Within vdW-DF-C09, MgAg2Cd [Fm-3m] is found to have a volume of the unit cell of 286.9 Å³ and a number of atoms in the cell of 16.

Within DFT-LDA, FeB-type TiSi [Pnma, orthorhombic] is found to have a volume of the unit cell (Z = 4) of 113.2 Å³.

cubic MoV [Pm-3m, cubic] was studied in r²SCAN, where its volume of the unit cell equals 28.57 Å³ and its number of atoms in the cell equals 2.

Within PET-MAD-S 1.6 (machine-learned potential), orthorhombic CuPtAsS2 [Cmc2_1, orthorhombic] is found to have a volume of the unit cell of 352.3 Å³, a number of atoms in the cell of 20 and a volume per atom of 17.61 Å³.

trigonal SnCs2F6 [P-3m1, trigonal] was studied in GGA-PBEsol, where its volume of the unit cell (9 atoms) equals 171.0 Å³.

cubic BiNi4In4Sb3 [P-43m, cubic] was studied in HSE, where its volume of the unit cell (12 atoms) equals 243.3 Å³.

Within PBE0, monoclinic Fe2O5P [C2/c, monoclinic] is found to have a volume of the unit cell of 357.8 Å³ and a number of formula units Z of 4.

Within rVV10, TiSn2Se6 [C2/m] is found to have a volume of the unit cell of 462.9 Å³ and a number of formula units Z of 2.

Within MS-B86bl, cubic PtBa4 [Pm-3m, cubic] is found to have a volume of the unit cell of 263.8 Å³ and a number of atoms in the cell of 5.

Within LDA+SOC, tetragonal CuBiSeO [P4/nmm, tetragonal] is found to have a volume of the unit cell (Z = 2) of 132.0 Å³.

Ta2V4O15 [P4/n] was studied in r²SCAN, where its volume of the unit cell (Z = 2) equals 530.5 Å³.

Within optPBE-vdW, BaSr3O4 [Amm2] is found to have a volume of the unit cell of 387.4 Å³, a number of formula units Z of 2 and a volume per atom of 24.21 Å³.

monoclinic In4YLa3S12 [Pm, monoclinic] was studied in r2SCAN+SOC, where its volume of the unit cell (Z = 1) equals 464.2 Å³.

Within GGA-PBEsol, ω-Ti is found to have a volume of the unit cell of 49.42 Å³ and a number of atoms in the cell of 3.

tetragonal Al6WTi [P4/mmm, tetragonal] was studied in GGA-PBE, where its volume of the unit cell equals 123.7 Å³, its number of atoms in the cell equals 8 and its volume per atom equals 15.46 Å³.

Within r2SCANh+SOC, orthorhombic ZnPbCd2STe3 [Amm2, orthorhombic] is found to have a volume of the unit cell (16 atoms) of 484.2 Å³.

Pb3SnTe4 [P4/mmm] was studied in r²SCAN, where its volume of the unit cell (8 atoms) equals 274.1 Å³.

Within rVV10, orthorhombic TaSiP2 [Amm2, orthorhombic] is found to have a volume of the unit cell of 130.5 Å³, a number of formula units Z of 2 and a volume per atom of 16.32 Å³.

hexagonal Ga5NiY3 [P-62m, hexagonal] was studied in r²SCAN, where its volume of the unit cell equals 172.0 Å³ and its number of atoms in the cell equals 9.

Within r2SCAN+D3(BJ), monoclinic C3H3BrN2O3 [P2_1/m, monoclinic] is found to have a volume of the unit cell (24 atoms) of 281.9 Å³.

cubic Ir2ZrMg [Fm-3m, cubic] was studied in r²SCAN, where its volume of the unit cell equals 260.2 Å³, its number of atoms in the cell equals 16 and its volume per atom equals 16.26 Å³.

Within DFT-LDA, hexagonal GaPdHf [P-6m2, hexagonal] is found to have a volume of the unit cell (3 atoms) of 48.11 Å³.

Within r2SCAN+rVV10, BaP3 [C2/m] is found to have a volume of the unit cell of 393.4 Å³, a number of formula units Z of 4 and a volume per atom of 24.59 Å³.

monoclinic Zn7HgSe4S4 [Pm, monoclinic] was studied in GGA-PBE, where its volume of the unit cell equals 362.6 Å³, its number of formula units Z equals 1 and its volume per atom equals 22.66 Å³.